rev-vdW-DF2 run on orthorhombic MoSTe (Imm2), ultrathin sheet, 1L finished: cleavage energy = 0.34 J/m²
DFT (PBEsol) run on Rb2InBiI6 (R-3) finished: lowest optical phonon at the zone centre (negative if imaginary) = 22.66 cm⁻¹
rSCAN run on monoclinic Co₂Ti₂SiGe (P2₁/m), (2,2) superlattice (remark: doubtful: it includes the strain energy of another functional's geometry) finished: energy of formation = -0.68 eV per atom
DFT (r2SCAN) run on Ca2MgAu3Al4 (P-4m2) finished: states at the Fermi level per eV per atom of its element (Ca 3d) = 0.48, states at the Fermi level per eV per atom of its element (Au 5d) = 0.10, states at the Fermi level per eV per atom of its element (Al 3p) = 0.65
r2SCAN+U+rVV10 run on trigonal Cr₂MnO₈ (P3̄) finished: exfoliation energy = 18.5 meV/Å², exfoliation energy = 36 meV/atom, layer ionisation energy = 9.16 eV, layer electron affinity = 7.27 eV
DFT (r2SCAN) run on cubic ScGd₃N (Pm3̄m) finished: lowest optical phonon at the zone centre (negative if imaginary) = 94.63 cm⁻¹
DFT (r2SCAN) run on hexagonal RhMnP (P6̄2m) finished: states at the Fermi level per eV per atom of its element (Mn 3d) = 0.27, states at the Fermi level per eV per atom of its element (Rh 4d) = 0.31, states at the Fermi level per eV per atom of its element (P 3p) = 0.16
r2SCAN and r2SCAN+rVV10 run on orthorhombic InBiBa₂Se₅ (Cmc2₁) (remark: signs depend on the cell's orientation) finished: Pockels coefficient (r51) = -2.91 pm/V, Pockels coefficient (r42) = -1.06 pm/V, Pockels coefficient (r33) = -0.87 pm/V, Pockels coefficient (r13) = 0.46 pm/V, Pockels coefficient (r23) = -0.24 pm/V